Simulation summary

| Formula | Space group | Functional | Result |
|---|---|---|---|
| KNa3InGa3BiSb15 | Pm, #6 | Boltzmann equation in r²SCAN+rVV10 | share of the lattice thermal conductivity that is tunnelling between modes at 300 K by the Boltzmann equation in r2SCAN 18.00 %; ratio of the best direction's lattice thermal conductivity to the worst's at 300 K by the Boltzmann equation in r2SCAN 3.61; lattice thermal conductivity in its worst direction at 300 K by the Boltzmann equation in r2SCAN 0.35 W/(m K); mean width of the phonons, as a share of their frequency, at 300 K by the Boltzmann equation in r2SCAN 3.90 %; mean lattice thermal conductivity at 300 K by the Boltzmann equation in r2SCAN 0.67 W/(m K) |
| Ba4Au3Si20 | Pm-3n | r²SCAN | states at the Fermi level per eV per atom of its element (Ba 5d) 0.28; states at the Fermi level per eV per atom of its element (Au 5d) 0.20; states at the Fermi level per eV per atom of its element (Si 3p) 0.32 |